First-principles data

Compound	Space group	System	Functional	Remark	Theoretical electronic band gap [eV]	experimental value
Mg14SnBi	Amm2, no. 38	-	r²SCAN	-	0.0	-
NbVS5	P21/m, no. 11	two-dimensional (2D) nanosheet, thickness of 2 layers	r2SCAN+D3(BJ)	-	0.0	-
Ba2InTeO6	Fm-3m	-	r²SCAN	-	0.0	-
NbMnPd2	P4/mmm, no. 123	-	r²SCAN	-	0.0	-
La2Rh3PdSi4	P-4m2, no. 115	-	r²SCAN	-	0.0	-
Ti3CrC	C2/m, no. 12	-	r²SCAN	-	0.0	-
Ti6MoGa	P-6m2, no. 187	-	r²SCAN	-	0.0	-
Na2PdF4	P21/c, no. 14	-	HSE06	-	3.6	-
Mg5Cu4	C2/m, no. 12	-	r²SCAN	-	0.0	-
LiAg	R-3m, no. 166	-	r²SCAN	-	0.0	-
BaLi2AgZn	I4mm, no. 107	-	HSE06	-	0.0	-
HfZrO	P3m1, no. 156	-	r²SCAN	-	0.0	-
Ce5PuN6	C2/m	-	HSE06	-	0.0	-
Ba2FeF6	I4/mmm	-	r²SCAN	-	1.0	-
OsOCl4	I4/m	-	HSE06	-	0.0	-
La4Pt3O8	I4/mmm, no. 139	-	HSE06	-	0.0	-
LaBr2F	P63/mmc, no. 194	-	HSE06	-	4.9	-
RbPrHgTe3	Cmcm, no. 63	-	r2SCAN+rVV10	4f levels left out	1.2	-
ZrTi2Ni3Si3	P3m1, no. 156	+3% biaxial strain parallel to (0001)	LDA	-	0.5	-
ZnPaCl6	C2/m, no. 12	-	HSE06	-	3.0	-
ordered ZnTe0.5S0.5	Cm, no. 8	-	HSE06	-	2.1	ZnTe0.5S0.5 (alloy): band gap = 2.36 eV
GaAl3P3As	Pm, no. 6	-	r²SCAN	-	1.7	-
RhPt2Pd	P4/mmm, no. 123	-	HSE06	-	0.0	-
FrTaBr6	C2/c	-	r2SCAN+rVV10	-	2.3	-
TlCrPuO6	P-31c, no. 163	-	HSE06	-	1.7	-
SrPdGeO5	C2/c, no. 15	-	HSE06	-	1.4	-
SrCa2RhIn	P4/mmm, no. 123	-	r²SCAN	-	0.0	-
CoNi2Zn4	I4/mmm, no. 139	-	r²SCAN	-	0.0	-
Ba2Sc2O5	Ima2, no. 46	-	an optimally tuned hybrid with spin-orbit coupling	-	4.9	-
Y2Pt9Bi	P4/mmm, no. 123	-	r²SCAN	-	0.0	-
Ca3Se2Te	P-3m1, no. 164	under 3 GPa	r²SCAN	-	1.8	-
CdBe4S2Se3	Imm2	-1.5% uniaxial strain along [010]	HSE06	-	3.0	-